Crystal  Symmetry  System  Method  Change in resistivity ρ on lowering the assumed scattering rate from Γ to Γ/10 [%]
VPt3  P63/mmc  j: 0.85, double counting: fixed, bands: r2scan, kelvin: 600  r2SCAN+DMFT at 600 K with J = 0.85 eV and a fixed double counting  66